[DFT (r2SCAN)] AlGeW [P3212, No. 153]: imaginary part of the dielectric constant due to interband transitions at 3 eV = 17, imaginary part of the dielectric constant due to interband transitions at 5 eV = 19
[r²SCAN+rVV10] AlBi12O20 [I23, No. 197], (111) surface plane: γ_surf = 0.64 J/m2